DFT results

* InHgMg [P-62m, no. 189]: r2SCAN meta-GGA cell volume (9 atoms) 204.5 Å³, volume per atom 22.72 Å³
* Ge3Sc2SeTe5 [R3m, no. 160]: r2SCAN+rVV10 cell volume (hexagonal axes) 914.0 Å³, number of atoms in the cell 33
* TaSb3O8F4 [Fmmm, no. 69]: SevenNet-0 (machine-learned potential) cell volume 969.0 Å³, number of formula units Z 4
* SnCu5 [R32, no. 155]: HSE06 hybrid DFT cell volume (hexagonal axes, 18 atoms) 245.3 Å³
* KAg2PS4 [I-42m]: vdW-DF3-opt2 cell volume (Z = 2) 354.4 Å³
* CdSe [P4_2/mnm, no. 136]: Stillinger-Weber (force field) cell volume 241.0 Å³, number of formula units Z 4
* V2TiC3 [I4/mmm, no. 139]: r2SCAN meta-GGA cell volume (Z = 2) 111.5 Å³
* GaIr2Sc [Fm-3m, no. 225]: HSE06 hybrid DFT cell volume (Z = 4) 239.8 Å³, volume per atom 14.99 Å³
* AuPtRhZr [Pmmm, no. 47]: r2SCAN meta-GGA cell volume 65.50 Å³, number of atoms in the cell 4
* Ag2S [Pn-3m]: DFT (PBEsol) cell volume 151.0 Å³, number of atoms in the cell 6
* Zn3BeTe4 [Pm, no. 6]: MACE-MPA-0 (machine-learned potential) cell volume 224.6 Å³, number of atoms in the cell 8
* CoBaS2 [P2_1/m, no. 11]: r2SCAN meta-GGA cell volume 185.2 Å³, number of atoms in the cell 8
* Y2MnZn4Ga3 [P-4m2]: r2SCAN meta-GGA cell volume 180.5 Å³, number of formula units Z 1
* Zn4RuLaCa [P4/nmm, no. 129]: r2SCAN+rVV10 cell volume 268.9 Å³, number of atoms in the cell 14
* HfCr2 [P63/mmc]: DFT (PBEsol) cell volume 172.1 Å³, number of atoms in the cell 12
* rock-salt HfC [Fm-3m]: DFT (PBEsol) cell volume (8 atoms) 98.04 Å³